{"compound": "wolframite-type gallium orthotantalate", "system": "biaxial ε∥ = -2.4%, (001) plane", "method": "hybrid DFT (HSE06)", "distance from tantalum to the furthest atom in its first coordination sphere [Å]": 2.085, "out-of-plane strain normal to (001) [%]": 1.963}